First-principles data

* Ti4RhN3 [P63/mmc, hexagonal]: DFT (r2SCAN) elastic shear modulus 85.6 GPa, Young's modulus 231 GPa